First-principles data

| Formula | Symmetry | Case | Method | Remark | Result | experiment |
|---|---|---|---|---|---|---|
| CaIn₂SnBi₂ | Pmc2₁ | - | r2SCAN+rVV10 | - | width of hyperbolic range 0.00 eV; mean interband ε2 from 800 to 2500 nm 58 | - |
| YAuS₂ | C2/c | - | r2SCAN+rVV10 | - | mean Bader basin volume (Y) 14.3 Å³; mean Bader basin volume (Au) 28.3 Å³; mean Bader basin volume (S) 27.5 Å³ | - |
| chalcopyrite AgAlS2 | I-42d | -1.2% biaxial strain in the (110) plane | DFT (r2SCAN) | - | lattice constant a 5.723 Å; lattice constant c 10.22 Å; density 3.951 g/cm³; mean distance to the nearest neighbour 2.322 Å; shortest distance from Ag to its first shell of neighbours 2.549 Å; longest distance from Ag to its first shell of neighbours 2.559 Å | unstrained AgAlS2 (chalcopyrite, I-42d): a = 5.707, c = 10.28 Å (298 K), density = 3.94 g/cm³ |
| TiCu₃ | Pmmn | - | DFT (PBEsol) | - | formation energy -0.1 eV/atom | - |
| Ta₄N₅ | I4/m | - | DFT (LDA) | - | magnetic moment 0.0 μB/atom | - |
| NaAlH4 | Cmcm | - | r2SCAN+D3(BJ)-ATM | - | highest zone-centre vibration of the computed cell 1888 cm⁻¹ | - |
| PtHg₂Zn₃ | P4/mmm | - | HISS | without LO-TO splitting | highest zone-center phonon 173 cm-1 | - |
| C₄H₁₆Mn₂N₂O₁₄P₂ | P2₁/c | - | r2SCAN+U+rVV10 | - | formation energy -1.2 eV/atom | - |
| ZnMoO2 | R-3m | - | r2SCAN+U | - | nearest neighbours (Zn–O) 2.00 Å; nearest neighbours (Mo–O) 2.13 Å | - |
| Sr₂CePtO₆ | C2/m | - | DFT (r2SCAN) | - | energy above hull 6 meV/atom; cohesive energy 5.64 eV/atom; density 7.12 g/cm³; formation energy with spin-orbit coupling -2.620 eV/atom | - |
| Ag₂GeP₂ | I4̄2d | - | HSE06 with spin–orbit coupling | - | undoped Seebeck coefficient (300 K) 25 μV/K; undoped Seebeck coefficient (600 K) -5 μV/K; undoped Seebeck coefficient (900 K) -18 μV/K | - |
| La₄Si₃GeO₁₄ | Pm | - | DFT (r2SCAN) | - | lowest optical phonon at the zone centre (negative if imaginary) 59.24 cm⁻¹; mean electronic relative permittivity 3.197; long-wavelength refractive index (mean over directions) 1.788 | - |